Computed values

| Formula | Space group | Case | Functional | Result |
|---|---|---|---|---|
| ZrNi4Sn | F-43m, No. 216 | neutral tin vacancy defect, Sn-rich | r2SCAN | energy of formation 1.09 eV |
| SnGe6Se8 | R-3, No. 148 | - | r2SCAN+rVV10 | bulk modulus B 27 GPa |